First-principles data

DFT (PBE) predicts that intermetallic Mg2Rh2AgCd (space group P-3m1) has a formation energy of -0.31 eV per atom. DFT (PBE) gives La3B12O2 (space group I4/mmm) a formation energy of -0.97 eV per atom.